SrCdO2 (strontium cadmium oxide) in P4/mmm
functional: MACE-MPA-0 (machine-learned potential)
cell volume: 62.30 Å³
number of formula units Z: 1